Simulation summary

Within DFT (r2SCAN), K2Na3InO4 [Pnnm] is found to have a computed band gap of 2.59 eV.

Al₂B₂PAs₃ [Cm, no. 8] was studied in mTASK, where its computed band gap equals 1.25 eV.

Within GW (G0W0 from r2SCAN), B-V2O5 [C2/c] is found to have a computed band gap of 2.47 eV. When V2O5 (Pmmn) is measured, the band gap is 2.2 eV (indirect).

Ba3Fe2O8 [C2/m] was studied in hybrid DFT (HSE06), where its computed band gap equals 1.63 eV.

Within HISS, Pb3Sn2S4Se [R3m] (+0.8% biaxial strain in the (0001) plane) is found to have a computed band gap of 0.43 eV.

Within DFT (r2SCAN), ordered Mg₀.₂₅Hg₀.₇₅Se [R3m, no. 160] is found to have a computed band gap of 0.00 eV.

BiSrO₃ [R3̄, no. 148] was studied in hybrid DFT (HSE06), where its computed band gap equals 1.32 eV.

InHg₂CuS₄ [Cm, no. 8] (-3.6% biaxial strain in the (100) plane, other dimensions held) was studied in DFT (PBEsol), where its computed band gap equals 0.00 eV.

Within DD-r2SCANH with spin-orbit coupling, Hf3SnO8 [P1] is found to have a computed band gap of 6.28 eV.

Y2Si3 [P-1] was studied in DFT (r2SCAN), where its computed band gap equals 0.00 eV.

SnMgO₃ [P2₁/m, no. 11] was studied in GW (G0W0 from HSE06), where its computed band gap equals 5.04 eV. As measured, SnMgO3 (phase not stated) has an optical gap of 3.38 eV (film, direct allowed, spray-deposited from 1:1 Mg:Sn solution, annealed at 500 C, Tauc plot).

ordered Cd₀.₅Mg₀.₅S₀.₅Te₀.₅ [Pmm2, no. 25] (-2.25% biaxial strain in the (100) plane) was studied in revPBE0, where its computed band gap equals 2.48 eV.

Within hybrid DFT (HSE06), Cu₂BiYO₂S₂ [P4mm, no. 99] is found to have a computed band gap of 1.76 eV.

HgBaKSb [P4/nmm, no. 129] was studied in DFT (r2SCAN), where its computed band gap equals 1.08 eV.

PtPdZr₄ [P4/mmm, no. 123] was studied in hybrid DFT (HSE06), where its computed band gap equals 0.00 eV.

Within hybrid DFT (HSE06), a (001) slab of BiNbZr₃ (about 11 Å thick (on the ordered crystal's own axes)) is found to have a computed band gap of 0.00 eV.

A random substitutional alloy of ZrₓTi₁₋ₓO₂ (x = 0.75) [P2₁/c, no. 14] was studied in hybrid DFT (HSE06), where its computed band gap equals 4.44 eV.

stibioclaudetite (SbAsO₃) [P2₁/c, no. 14] was studied in evGW0, where its computed band gap equals 5.47 eV.

Within DFT (PBEsol), ordered CdS₀.₂₅Te₀.₇₅ [Pmm2, no. 25] is found to have a computed band gap of 0.44 eV.

Nb₂ScK₃O₈ [P3̄m1, no. 164] (on the lattice of K3LuNb2O8) was studied in B3LYP+SOC, where its computed band gap equals 5.86 eV.

Within DFT (r2SCAN), Sn₂MgCaO₆ [Amm2, no. 38] (1 + 1 superlattice) is found to have a computed band gap of 2.98 eV.

Within hybrid DFT (HSE06), GaZn₂SbN₄ [Pna2₁, no. 33] is found to have a computed band gap of 1.91 eV.

Cd₅OS₄ [I4̄m2, no. 119] was studied in hybrid DFT (HSE06), where its computed band gap equals 1.80 eV.

ordered Ga₀.₅Al₀.₅As₀.₅Sb₀.₅ [Pmm2, no. 25] was studied in r2SCAN+SOC, where its computed band gap equals 0.32 eV.

Within hybrid DFT (HSE06), SnZnAu₂ [P2₁/m, no. 11] is found to have a computed band gap of 0.00 eV.

MnVF5·2H2O [Imma] was studied in r2SCAN+U, where its computed band gap equals 1.81 eV.

Within r2SCAN+rVV10, CaGe3Se4 [Pm] is found to have a computed band gap of 0.72 eV.

SnCa₂S₃O [Pmc2₁, no. 26] was studied in GAM, where its computed band gap equals 0.78 eV.

MgTi4N2S [P-6m2] was studied in hybrid DFT (HSE06), where its computed band gap equals 0.00 eV.

Nb₈Ca₇O₂₄ [Pm, no. 6] was studied in DFT (r2SCAN), where its computed band gap equals 0.00 eV.

HfZnN₂ [Fdd2, no. 43] was studied in r2SCANh, where its computed band gap equals 3.25 eV.

Within r2SCANh, ordered Ga₀.₇₅Al₀.₂₅Te₀.₂₅Se₀.₇₅ [P3m1, no. 156] (+1.5% biaxial strain in the (0001) plane) is found to have a computed band gap of 1.17 eV.